formula  space group  functional  electronic permittivity  refractive index  birefringence  reflectance below the gap  electronic polarisability [Å³ per formula unit]
orthorhombic In2BaTe2Se2  No. 66  HSE06  6.39  2.53  0.471  0.188  37.3
monoclinic VB2F8  No. 12  HSE06  1.92  1.39  0.058  0.026  7.08